Compound  Space group  System  Method  Remark  Result
W3Se4STe  Cm  at 2 GPa  rev-vdW-DF2  -  V/N 20.2 Å³ per atom
Rb2CeBiSe4  P2/m  -  r2SCAN+rVV10 shifted to the HSE06 gap  -  theoretical optical absorption onset relative to E_g 1.69 eV; lowest photon energy with direct absorption coefficient α_dir ≥ 10 μm⁻¹ 4.53 eV; linear absorption coefficient (direct transitions, 589 nm) 0.00 per μm; maximum theoretical PV efficiency for a 0.5-micrometer-thick absorber (direct absorption only) 3.5 %
SrCuHg2F8  P-1  -  DFT-r2SCAN  -  abs(m_spin) on Cu (SOC) 0.75 μ_B; total spin magnetic moment with spin-orbit coupling 1.00 μB per formula unit
Nb2FeIr5  Amm2  -  DFT-r2SCAN  -  abs(m_spin) on Fe (SOC) 2.81 μ_B
Mn2Ga3AlO8  R-3m  -  r2SCAN+U  -  rigidity modulus 73 GPa; modulus of elasticity 194 GPa
CsNaSb  I4/mmm  -  r2SCAN+rVV10 shifted to the HSE06 gap  -  static refractive index n(0) 2.57; high-frequency dielectric constant 6.62; RI at 589 nm 2.88; birefringence in the long-wavelength limit 0.226; birefringence at 589 nm 0.639; lowest photon energy with direct absorption coefficient α_dir ≥ 1 μm⁻¹ 0.86 eV
BeCa3O4  I-42m  -  DFT-HSE06  -  theoretical bandgap 5.11 eV
KH3Se2O8  P21/c  Pr on K's site, in equilibrium with the phases into which the crystal would decompose  r2SCAN with HSE06 band edges  further charges may be stable  formation energy at the VBM for charge state +2 -3.16 eV; formation energy at the VBM for charge state +1 0.08 eV; formation energy at the VBM for charge state 0 2.27 eV
Y3In4  Immm  -  DFT-r2SCAN  -  saturation magnetization 0.063 T; spin polarization ratio at the Fermi level 27 %
monostrontium ruthenate  I4/mcm  +1% uniaxial strain along [001]  MACE-MPA-0 (machine-learned potential)  -  strain energy 0.504 meV/atom; uniaxial stress (+ tensile, − compressive) 1.223 GPa
potassium enneahydridorhenate  P-62m  -  DFT-r2SCAN  -  bulk modulus B 20 GPa
Na3Pu2VSe6  C2/m  -  DFT-r2SCAN  -  mean energy of the filled selenium 4p states measured from the Fermi level -2.66 eV
C2H8CdCl3N  P2_1/c  -  r2SCAN+rVV10  -  theoretical direct band gap 4.80 eV
Rb3WCl7  P4/mbm  -  r2SCAN+U+rVV10  -  Néel temperature T_N 2.9 K; mean-field ordering temperature 4.1 K; Curie-Weiss temperature θ_CW -4.1 K; magnon bandwidth 1.1 meV; largest spin-wave velocity 0.73 km s⁻¹; spin-wave velocity along the slowest direction 0.58 km s⁻¹
Ti3W5  Pmm2  -  DFT-PBEsol  -  theoretical bandgap 0.00 eV
ScMnSb2  P4/nmm  -  DFT-r2SCAN  -  NN Mn–Sb separation 2.80 Å; Sb–Sb nearest-neighbor distance 2.96 Å; NN Sc–Sb separation 3.11 Å